HTeO3 (space group Pna21), hole self-trapping by r²SCAN+rVV10 => trapping energy 0.42 eV, energy level above the valence band maximum 1.26 eV, energy cost of the lattice distortion 0.84 eV, hopping barrier 0.09 eV
Rb2Cd2Te2Se (space group C2/m) by r²SCAN+rVV10 => electric field gradient Vzz at Rb 4.67 ×10²¹ V/m², Rb-site field-gradient asymmetry parameter 0.04, Rb quadrupolar coupling constant CQ (absolute value) 15.1 MHz, highest pure quadrupole resonance frequency of rubidium 7.54 MHz, electric field gradient Vzz at Cd 3.47 ×10²¹ V/m², Cd-site field-gradient asymmetry parameter 0.91
Cs2TlScI6 (space group R-3) by r²SCAN+rVV10 => I quadrupolar coupling constant CQ (absolute value) 367 MHz, highest pure quadrupole resonance frequency of iodine 110 MHz
AgMgCo2F8 (space group Amm2) by r²SCAN+U => magnetic moment per atom 0.00 μ_B/atom
Na3CeCl7 (space group Cm) by r²SCAN+rVV10 shifted to the HSE06 gap => calculated E_onset − Eg 0.10 eV, direct absorption edge (α = 10 μm⁻¹) 2.53 eV, optical absorption coefficient for vertical transitions at a wavelength of 589 nm 0.00 per μm, ideal solar cell efficiency for a 0.5 μm thick absorber with direct absorption only 15.9 %
ScMg3Pt4 (space group Pmma) by r2SCAN => L* (CIELAB colour) 85, a* coordinate in CIELAB color space 0.00, b* value 9, C* (CIELAB color) 9
double perovskite LiBa2OsO6 by r2SCAN => avg. Bader vol. (Li) 3.1 Å^3, avg. Bader vol. (Ba) 21.4 Å^3, avg. Bader vol. (Os) 9.1 Å^3, avg. Bader vol. (O) 13.0 Å^3
Cs2TlTiCl6 (space group P-1) by r²SCAN+U+rVV10 => effective density of states in the valence band at 300 K 1.9e+20 per cm³, ΔE to next VB (same spin) 1.04 eV, splitting between the highest spin-up and highest spin-down valence states 1.10 eV